Calculated properties

compound, space group, method, result
Hf2CTe, R-3m, r2SCAN, volume of the conventional unit cell (hexagonal axes) 213.7 Å³; number of atoms in the cell 12
Nd1 Si2 Zn2, "I4/mmm, no. 139", r2SCAN, cell volume (10 atoms) 179.7 Å³; volume per atom 17.97 Å³
β-quartz germanium dioxide, -, r2SCAN, cell volume V (Z = 3) 150.8 Å³; volume per atom 16.75 Å³
Ge1 Si1, "C2/c, no. 15", r2SCAN, volume of the unit cell 313.9 Å³; number of formula units Z 8; volume per atom 19.62 Å³
Al1 Fe2 Mn1, "I4/mmm, no. 139", r2SCAN, conventional cell volume 101.1 Å³; number of atoms in the cell 8
SrMg5Se6, C2/m, r2SCAN, unit cell volume 531.9 Å³; number of atoms in the cell 24
CaZn5Se6, C2/m, PBEsol, unit cell volume (24 atoms) 472.7 Å³
S1 Se2 Sn4 Te1, "P4/mmm, no. 123", PET-MAD-S 1.6 (machine-learned potential), cell volume V 224.9 Å³; number of formula units Z 1
MgZn3Hg2S5Se, Cm, r2SCAN, volume of the conventional unit cell 541.2 Å³; number of atoms in the cell 24
Br1 Hg8 I1, "R3m, no. 160", optB86b-vdW, unit cell volume (hexagonal axes) 892.2 Å³; number of formula units Z 3
MgNbCu4, F-43m, PBEsol, unit cell volume 325.5 Å³; number of formula units Z 4
Ce2Si7, Cmmm, r2SCAN, cell volume V 310.8 Å³; number of formula units Z 2; volume per atom 17.27 Å³